First-principles data

formula  symmetry  method  unit-cell volume (Z = 2) [Å³]
orthorhombic Mo$_{5}$Ti  Cmmm, orthorhombic  WC  185.2